Computed values

NaScZn$_4$N$_4$ (P2/m)
functional: DFT-LDA
conventional cell volume: 108.6 Å³
number of atoms in the cell: 10
volume per atom: 10.86 Å³

HgSbS$_2$ (R-3m)
functional: DFT (PBEsol)
conventional cell volume (hexagonal axes): 274.4 Å³
number of formula units Z: 3

BiS$_2$ (C2/m)
functional: PBE+D3
conventional cell volume (Z = 8): 589.4 Å³

Sc4HfAl2 (R-3m)
functional: PET-OMAD-S (machine-learned potential)
conventional cell volume (hexagonal axes, Z = 3): 428.1 Å³